According to CHGNet 0.3.0 (machine-learned potential), tetragonal lithium gallium oxide (LiGaO2) (space group I4_1/amd, #141) has a unit cell volume (Z = 4) of 146.2 Å³. At the PET-MAD-S 1.6 (machine-learned potential) level, monoclinic B5As3Sb2 (space group C2, #5) shows a conventional cell volume (20 atoms) of 306.6 Å³.